Simulation summary

Task: estimate the DFT-r2SCAN result for InIrSm (P-62m, #189).
Answer: cell volume V 197.2 Å³, number of atoms in the cell 9 and volume per atom 21.91 Å³

Q: What does DFT-r2SCAN give for AlReO5 (Cc)?
A: The volume of the unit cell is 374.9 Å³ and the number of formula units Z is 4.

Q: What does TM give for AlAu2Mg (Fm-3m, #225)?
A: The cell volume is 262.2 Å³ and the number of formula units Z is 4.

Task: estimate the DFT-PBEsol result for Ni2SeO (Fmmm, #69).
Answer: unit-cell volume (Z = 8) 428.3 Å³ and volume per atom 13.38 Å³